Computed values

NaLiSbCl6 (P-31c) by r2SCAN+rVV10 -> effective density of valence states at 300 K 1.8e+21 per cm³, distance to the next valence band of its spin 0.00 eV, distance to the valence top of the other spin 1.54 eV
NiO$_{12}$P$_4$ (C2/c) by r2SCAN+U -> effective density of valence states at 300 K 2.6e+20 per cm³, distance to the next valence band of its spin 0.02 eV, distance to the valence top of the other spin 0.37 eV
MnO$_8$PuSc$_2$ (Cmmm) by r2SCAN -> effective density of valence states at 300 K 4.5e+20 per cm³, distance to the next valence band of its spin 0.12 eV, distance to the valence top of the other spin 0.38 eV
F$_6$K$_4$Ni (R$\bar{3}$c) by r2SCAN+U -> effective density of valence states at 300 K 4.2e+21 per cm³, distance to the next valence band of its spin 0.00 eV, distance to the valence top of the other spin 0.00 eV
Ce$_2$MnRb$_2$Se$_6$ (C2/m) by r2SCAN+rVV10 -> effective density of valence states at 300 K 9.2e+20 per cm³, distance to the next valence band of its spin 0.05 eV, distance to the valence top of the other spin 0.64 eV
AgINi$_2$O$_6$ (R3) by r2SCAN+U -> effective density of valence states at 300 K 1.4e+21 per cm³, distance to the next valence band of its spin 0.05 eV, distance to the valence top of the other spin 0.05 eV
Cs3ScNp2Se6 (C2/m) by r2SCAN+rVV10 -> effective density of valence states at 300 K 2.2e+19 per cm³, distance to the next valence band of its spin 0.01 eV, distance to the valence top of the other spin 1.61 eV
Mn$_2$O$_6$SnZr (R3) by r2SCAN+U -> effective density of valence states at 300 K 5.9e+20 per cm³, distance to the next valence band of its spin 0.00 eV, distance to the valence top of the other spin 0.05 eV
HgO$_6$RhTe (C2/c) by r2SCAN -> effective density of valence states at 300 K 8.1e+19 per cm³, distance to the next valence band of its spin 0.05 eV, distance to the valence top of the other spin 0.25 eV
Cl$_6$K$_2$V (Pnnm) by r2SCAN+U+rVV10 -> effective density of valence states at 300 K 8.6e+19 per cm³, distance to the next valence band of its spin 0.11 eV, distance to the valence top of the other spin 0.38 eV
C$_2$EuO$_6$Tl (C2/c) by r2SCAN -> effective density of valence states at 300 K 8.8e+19 per cm³, distance to the next valence band of its spin 0.09 eV, distance to the valence top of the other spin 0.20 eV
Cl$_6$CsMnSr (C2) by r2SCAN+U+rVV10 -> effective density of valence states at 300 K 1e+21 per cm³, distance to the next valence band of its spin 0.50 eV, distance to the valence top of the other spin 0.54 eV
CeCoH$_6$ (R$\bar{3}$m) by r2SCAN -> effective density of valence states at 300 K 2e+21 per cm³, distance to the next valence band of its spin 1.57 eV, distance to the valence top of the other spin 1.64 eV
Ac$_3$Cs$_3$PuS$_8$ (R$\bar{3}$m) by r2SCAN+rVV10 -> effective density of valence states at 300 K 4.4e+19 per cm³, distance to the next valence band of its spin 0.02 eV, distance to the valence top of the other spin 0.47 eV
AgMg$_2$O$_6$W (P1) by r2SCAN -> effective density of valence states at 300 K 5.6e+19 per cm³, distance to the next valence band of its spin 0.38 eV, distance to the valence top of the other spin 0.05 eV
KLaS$_4$V (P$\bar{1}$) by r2SCAN+rVV10 -> effective density of valence states at 300 K 1.8e+20 per cm³, distance to the next valence band of its spin 0.01 eV, distance to the valence top of the other spin 1.55 eV